Simulation summary

r2SCAN+rVV10 with HSE06 band edges gives F-43m ZnSe(110) on P4mm BaTiO3(110), fit 3 a VBM of the film relative to the substrate of 1.75 eV and a CBM of the film relative to the substrate of 0.812 eV.
r2SCAN+rVV10 with HSE06 band edges gives tetragonal CdZnTe₂(100) [zincblende (110)] on top of trigonal Pr₂O₂Se(0001) (remark: 4f levels left out) a VBM of the film relative to the substrate of 0.32 eV and a CBM of the film relative to the substrate of -1.16 eV.
r2SCAN+rVV10 with HSE06 band edges predicts that P21/c Ag2SiS3(10-1) on Fd-3m Si(111) has a VBM of the film relative to the substrate of -1.40 eV and a CBM of the film relative to the substrate of -0.01 eV.
r2SCAN+rVV10 with HSE06 band edges gives orthorhombic perovskite YScO₃(110) on top of hexagonal BaNiO₃(101̄0) a VBM of the film relative to the substrate of 0.22 eV and a CBM of the film relative to the substrate of 3.33 eV.